Pb3Ca2O8 (space group C2/m) / r2SCAN meta-GGA / theoretical bandgap: 1.64 eV